Rh6Zn5B in Immm / DFT-r2SCAN / ħω_p 5.52 eV / vF,rms 5.93 ×10⁵ m/s / product of electrical resistivity ρ and carrier mean free path λ 10.0 ×10⁻¹⁶ Ω m² / lowest plasma frequency ωp 5.18 eV / largest principal plasma frequency 5.99 eV / best-axis ρλ 8.91 ×10⁻¹⁶ Ω m²
MnCu6Au5 in Immm / DFT-r2SCAN / ħω_p 6.55 eV / vF,rms 8.47 ×10⁵ m/s / product of electrical resistivity ρ and carrier mean free path λ 10.6 ×10⁻¹⁶ Ω m² / lowest plasma frequency ωp 6.43 eV / largest principal plasma frequency 6.74 eV / best-axis ρλ 10.4 ×10⁻¹⁶ Ω m²
Ce2Rh2Ga in C2/c / DFT-r2SCAN / ħω_p 2.11 eV / vF,rms 1.75 ×10⁵ m/s / product of electrical resistivity ρ and carrier mean free path λ 24.6 ×10⁻¹⁶ Ω m² / lowest plasma frequency ωp 2.01 eV / largest principal plasma frequency 2.29 eV / best-axis ρλ 21.2 ×10⁻¹⁶ Ω m²
YSc2MgPt4 in R-3m / DFT-r2SCAN / ħω_p 5.14 eV / vF,rms 5.73 ×10⁵ m/s / product of electrical resistivity ρ and carrier mean free path λ 11.2 ×10⁻¹⁶ Ω m² / lowest plasma frequency ωp 4.93 eV / largest principal plasma frequency 5.24 eV / best-axis ρλ 10.8 ×10⁻¹⁶ Ω m²
MgPd4PtSb in P4/mmm / DFT-r2SCAN / ħω_p 4.68 eV / vF,rms 7.49 ×10⁵ m/s / product of electrical resistivity ρ and carrier mean free path λ 17.6 ×10⁻¹⁶ Ω m² / lowest plasma frequency ωp 4.24 eV / largest principal plasma frequency 5.46 eV / best-axis ρλ 13.6 ×10⁻¹⁶ Ω m²
La3GdO in Pm-3m / r2SCAN+rVV10 / ħω_p 3.10 eV / vF,rms 3.71 ×10⁵ m/s / product of electrical resistivity ρ and carrier mean free path λ 20.4 ×10⁻¹⁶ Ω m²
La6Ag3Zn in P21/m / DFT-r2SCAN / ħω_p 1.55 eV / vF,rms 1.63 ×10⁵ m/s / product of electrical resistivity ρ and carrier mean free path λ 36.5 ×10⁻¹⁶ Ω m² / lowest plasma frequency ωp 1.36 eV / largest principal plasma frequency 1.80 eV / best-axis ρλ 28.0 ×10⁻¹⁶ Ω m²
Nd2MgCu2 in P4/mbm / DFT-r2SCAN / ħω_p 3.22 eV / vF,rms 3.18 ×10⁵ m/s / product of electrical resistivity ρ and carrier mean free path λ 16.4 ×10⁻¹⁶ Ω m² / lowest plasma frequency ωp 3.16 eV / largest principal plasma frequency 3.34 eV / best-axis ρλ 16.3 ×10⁻¹⁶ Ω m²